{"formula": "O₅Se₂Ti₂Y₂", "sg": "I4/mmm", "xc": "r2SCAN meta-GGA", "electron mass (in the ab plane) [m_e]": 0.62}
{"formula": "MgRu2O8", "sg": "P1", "xc": "r²SCAN+rVV10", "electron mass (at 19° from the normal to the ab plane) [m_e]": 2.5, "electron mass (at 29° from the normal to the bc plane) [m_e]": 7.0, "electron mass (at 35° from b) [m_e]": 35}